Simulation summary

Formula, Symmetry, Method, Remark, Result
BaSrSi₄, F4̄3m, AM05, -, unit cell volume 542.3 Å³; number of formula units Z 4
Cd₃Zn₂S₃Se₂, Cm, r2SCAN, -, volume of the conventional unit cell 482.9 Å³; number of formula units Z 2
TaAl, P3̄m1, LDA, -, cell volume (4 atoms) 66.04 Å³; volume per atom 16.51 Å³
Y₂PdSi₃, Fmmm, r2SCAN, -, unit cell volume (48 atoms) 934.6 Å³
Ga₈Nb₇SbO₃₂, Cm, r²SCANh, -, unit cell volume 1183 Å³; number of formula units Z 2
RbCo₂P₂, I4/mmm, r²SCAN+rVV10, -, unit cell volume (10 atoms) 181.6 Å³
CuPt-ordered InGaAs2, R3m, LDA, -, unit cell volume (hexagonal axes) 299.0 Å³; number of atoms in the cell 12; volume per atom 24.92 Å³
Cr₄Mo, R3̄m, optPBE-vdW, -, "cell volume (hexagonal axes, Z = 3) 187.6 Å³"
Ba₃ScU₂O₉, Cm, r²SCAN+U, -, unit cell volume 485.7 Å³; number of formula units Z 2
Zr₃Cu₄Ge₂, P6̄2m, optB88-vdW, -, volume of the unit cell 145.5 Å³; number of formula units Z 1
HfZrTi₂O₈, Pm, PBE, -, volume of the unit cell 141.3 Å³; number of formula units Z 1; volume per atom 11.78 Å³
NbCo, R3̄m, MACE-MPA-0 (machine-learned potential), doubtful: it relaxed to a cell whose proportions differ from the given one's by over 8%, unit-cell volume (hexagonal axes) 88.77 Å³; number of atoms in the cell 6
BaBiO(BO₃), Pnma, r²SCAN+rVV10, -, cell volume 422.0 Å³; number of atoms in the cell 28
Na₂BeGeAs₂, P3m1, PET-OMAD-S (machine-learned potential), -, volume of the unit cell (6 atoms) 126.8 Å³
CrB-type NiB, -, PBEsol, -, volume of the unit cell 62.80 Å³; number of atoms in the cell 8; volume per atom 7.850 Å³
C54 TiSi2, Fddd, PET-OMat-S (machine-learned potential), -, volume of the conventional unit cell (Z = 8) 339.5 Å³
AuAsS2, P-1, PBEsol, -, unit cell volume 186.1 Å³; number of formula units Z 2
Mg4Ni6Ge2AsO16, R3m, r2SCAN, -, "cell volume (hexagonal axes, Z = 3) 864.8 Å³"
SrCd₂Sb₂, P3̄m1, B3LYP, -, unit cell volume (5 atoms) 161.9 Å³
CaHgC2O6, R-3, r2SCAN, -, "unit cell volume (hexagonal axes, 30 atoms) 370.8 Å³"
Sr₃SbBr₃, Pm3̄m, r2SCAN, -, unit cell volume 266.0 Å³; number of formula units Z 1
Nb₆SnAs, F4₁32, r²SCAN+rVV10, -, unit cell volume (Z = 8) 1128 Å³; volume per atom 17.63 Å³
ScIrAl, P6̄2m, r2SCAN, -, unit-cell volume (Z = 3) 153.7 Å³; volume per atom 17.08 Å³
WVO4, I-4m2, PBEsol, -, volume of the conventional unit cell 122.8 Å³; number of atoms in the cell 12; volume per atom 10.23 Å³